DFT results

AgAl gate on ZrO2 / DFT-r2SCAN (remark: a learned potential made the glass) / vacuum work function of the electrode cleaved from the insulator: 4.187 eV / unrelaxed W_sep: 1.741 J m⁻²
ScPtGaSi in C2/m / DFT-r2SCAN / absorptive part of the interband relative permittivity at 0.5 eV: 24 / absorptive part of the interband relative permittivity at 0.75 eV: 24 / absorptive part of the interband relative permittivity at 1 eV: 21 / absorptive part of the interband relative permittivity at 1.25 eV: 25 / absorptive part of the interband relative permittivity at 1.5 eV: 26 / absorptive part of the interband relative permittivity at 2 eV: 24
tetragonal Ag2Zn2Sn in P4/mbm / DFT-r2SCAN / G: 16.5 GPa / Young modulus: 46.3 GPa / lateral contraction ratio ν: 0.40 / ρ_calc: 8.49 g/cm^3 / hydrostatic bulk modulus: 79.7 GPa / universal elastic anisotropy (AU): 3.2
Ba2Pt4CuSn3 in P-4m2 / DFT-r2SCAN / principal component of the electric field gradient at the barium site: -1.75 ×10²¹ V/m² / Ba quadrupolar asymmetry parameter ηQ: 0.49 / magnitude of CQ(Ba): 9.97 MHz / highest Ba NQR frequency: 5.19 MHz / principal component of the electric field gradient at the copper site: 1.20 ×10²¹ V/m² / Cu quadrupolar asymmetry parameter ηQ: 0.00